Calculated properties

With revPBE, we obtain for W4MoN5 [P-6m2] a unit cell volume of 104.4 Å³, a number of atoms in the cell of 10 and a volume per atom of 10.44 Å³.

With DFT-r2SCAN, we obtain for La2RhGa [P21/m] a volume of the unit cell of 209.3 Å³, a number of atoms in the cell of 8 and a volume per atom of 26.17 Å³.

With DFT-r2SCAN, we obtain for TaNCl [P2₁/m, #11] a cell volume V of 218.8 Å³ and a number of atoms in the cell of 12.

With DFT-PBEsol, we obtain for Ba2IrCuIn4 [Amm2] a unit-cell volume of 409.4 Å³ and a number of atoms in the cell of 16.